{"formula": "tetragonal AlFeCuO4", "sg": "P4122, No. 91", "xc": "r2SCAN+U", "3d-projected electron count per Cu site in the occupied bands": 9.2, "occupied Cu 3d band center relative to the valence band maximum [eV]": -3.77, "3d-projected electron count per Fe site in the occupied bands": 5.6, "occupied Fe 3d band center relative to the valence band maximum [eV]": -6.04, "3p-projected electron count per Al site in the occupied bands": 0.6, "occupied Al 3p band center relative to the valence band maximum [eV]": -4.63}
{"formula": "monoclinic InNi2Sc8", "sg": "C2/m, No. 12", "xc": "DFT-r2SCAN", "5p-projected electron count per In site in the occupied bands": 2.8, "normalized first moment of the occupied In 5p projected density of states about E_F [eV]": -2.06}
{"formula": "orthorhombic Ir3Ru4Fe", "sg": "Pmn21, No. 31", "xc": "DFT-r2SCAN", "3d-projected electron count per Fe site in the occupied bands": 6.5, "normalized first moment of the occupied Fe 3d projected density of states about E_F [eV]": -3.48, "4d-projected electron count per Ru site in the occupied bands": 7.2, "normalized first moment of the occupied Ru 4d projected density of states about E_F [eV]": -3.34, "5d-projected electron count per Ir site in the occupied bands": 7.8, "normalized first moment of the occupied Ir 5d projected density of states about E_F [eV]": -3.97}
{"formula": "orthorhombic Zn5CuLa2", "sg": "Cmcm, No. 63", "xc": "DFT-r2SCAN", "5d-projected electron count per La site in the occupied bands": 2.8, "normalized first moment of the occupied La 5d projected density of states about E_F [eV]": -1.97, "4f-projected electron count per La site in the occupied bands": 0.2, "normalized first moment of the occupied La 4f projected density of states about E_F [eV]": -1.33, "3d-projected electron count per Cu site in the occupied bands": 9.7, "normalized first moment of the occupied Cu 3d projected density of states about E_F [eV]": -3.00}
{"formula": "monoclinic YYbGe2O7", "sg": "C2, No. 5", "xc": "DFT-r2SCAN", "5d-projected electron count per Yb site in the occupied bands": 1.1, "occupied Yb 5d band center relative to the valence band maximum [eV]": -2.87, "4f-projected electron count per Yb site in the occupied bands": 13, "occupied Yb 4f band center relative to the valence band maximum [eV]": -1.19, "4d-projected electron count per Y site in the occupied bands": 1.1, "occupied Y 4d band center relative to the valence band maximum [eV]": -2.85}
{"formula": "Sc4CAs", "sg": "C2/c", "xc": "DFT-r2SCAN", "4p-projected electron count per As site in the occupied bands": 4.1, "normalized first moment of the occupied As 4p projected density of states about E_F [eV]": -3.58}
{"formula": "monoclinic Hg3O5As", "sg": "P21/c, No. 14", "xc": "DFT-r2SCAN", "2p-projected electron count per O site in the occupied bands": 5.1, "occupied O 2p band center relative to the valence band maximum [eV]": -2.83}
{"formula": "trigonal ZrNpCaO6", "sg": "P-31c, No. 163", "xc": "r2SCAN+U", "2p-projected electron count per O site in the occupied bands": 4.7, "occupied O 2p band center relative to the valence band maximum [eV]": -2.14}
{"formula": "tetragonal GaMn6CrN2", "sg": "P4/mmm, No. 123", "xc": "DFT-r2SCAN", "4p-projected electron count per Ga site in the occupied bands": 2.9, "normalized first moment of the occupied Ga 4p projected density of states about E_F [eV]": -3.22, "2p-projected electron count per N site in the occupied bands": 4.4, "normalized first moment of the occupied N 2p projected density of states about E_F [eV]": -6.33}
{"formula": "cubic AgPd4Y", "sg": "F-43m, No. 216", "xc": "DFT-r2SCAN", "4d-projected electron count per Y site in the occupied bands": 1.9, "normalized first moment of the occupied Y 4d projected density of states about E_F [eV]": -2.40, "4d-projected electron count per Pd site in the occupied bands": 9.3, "normalized first moment of the occupied Pd 4d projected density of states about E_F [eV]": -2.73, "4d-projected electron count per Ag site in the occupied bands": 9.8, "normalized first moment of the occupied Ag 4d projected density of states about E_F [eV]": -4.23}
{"formula": "Rb3KO2", "sg": "C2/m", "xc": "r2SCAN+rVV10", "4p-projected electron count per Rb site in the occupied bands": 6.0, "occupied Rb 4p band center relative to the valence band maximum [eV]": -10.98, "3p-projected electron count per K site in the occupied bands": 6.0, "occupied K 3p band center relative to the valence band maximum [eV]": -13.65, "2p-projected electron count per O site in the occupied bands": 5.4, "occupied O 2p band center relative to the valence band maximum [eV]": -0.33}
{"formula": "CaNi5Cu7", "sg": "Imm2", "xc": "DFT-r2SCAN", "3d-projected electron count per Ni site in the occupied bands": 9.0, "normalized first moment of the occupied Ni 3d projected density of states about E_F [eV]": -1.68, "3d-projected electron count per Cu site in the occupied bands": 9.8, "normalized first moment of the occupied Cu 3d projected density of states about E_F [eV]": -2.93}
{"formula": "tetragonal Sn4GaNi3La2", "sg": "P-4m2, No. 115", "xc": "DFT-r2SCAN", "4s-projected electron count per Ga site in the occupied bands": 1.1, "normalized first moment of the occupied Ga 4s projected density of states about E_F [eV]": -7.24, "4p-projected electron count per Ga site in the occupied bands": 2.2, "normalized first moment of the occupied Ga 4p projected density of states about E_F [eV]": -3.95, "5s-projected electron count per Sn site in the occupied bands": 1.3, "normalized first moment of the occupied Sn 5s projected density of states about E_F [eV]": -7.84}
{"formula": "orthorhombic Au2Li", "sg": "Cmcm, No. 63", "xc": "DFT-r2SCAN", "5d-projected electron count per Au site in the occupied bands": 9.8, "normalized first moment of the occupied Au 5d projected density of states about E_F [eV]": -4.44}
{"formula": "tetragonal CuFeSb", "sg": "P4/nmm, No. 129", "xc": "DFT-r2SCAN", "3d-projected electron count per Fe site in the occupied bands": 6.8, "normalized first moment of the occupied Fe 3d projected density of states about E_F [eV]": -2.86, "3d-projected electron count per Cu site in the occupied bands": 9.7, "normalized first moment of the occupied Cu 3d projected density of states about E_F [eV]": -3.32, "5s-projected electron count per Sb site in the occupied bands": 1.7, "normalized first moment of the occupied Sb 5s projected density of states about E_F [eV]": -9.79}
{"formula": "L21 AlZrPd2", "xc": "DFT-r2SCAN", "4d-projected electron count per Pd site in the occupied bands": 9.2, "normalized first moment of the occupied Pd 4d projected density of states about E_F [eV]": -3.80, "4d-projected electron count per Zr site in the occupied bands": 2.9, "normalized first moment of the occupied Zr 4d projected density of states about E_F [eV]": -2.95, "3p-projected electron count per Al site in the occupied bands": 2.4, "normalized first moment of the occupied Al 3p projected density of states about E_F [eV]": -3.11}